Calculations on AsCl5 (C2/m, monoclinic) (at p = 1.5 GPa) with HSE06+D3 yield a maximum first-shell bond length around arsenic of 2.251 Å and a relative volume change of -11.46 %.